Computed values

| Formula | Symmetry | System | observed | Functional | Result |
|---|---|---|---|---|---|
| Li2O | Fm-3m | at 5 GPa | Li2O (Fm-3m) at ambient pressure: band gap 8.0 eV (single crystal) | GLLB-SC | calculated bandgap energy 9.34 eV |
| ScSCl | P6₃mc | - | - | GGA-PBE | magnetic moment 0.00 μB/atom |
| ZrBeGe | P6₃/mmc | - | - | r²SCAN | ρ 6.32 g/cm³; D(EF) 0.12 per eV per atom |
| hcp Re | P63/mmc | at 7.5 GPa | - | optB88-vdW | product of resistivity and electron mean free path along the c direction 4.438 10⁻¹⁶ Ω m² |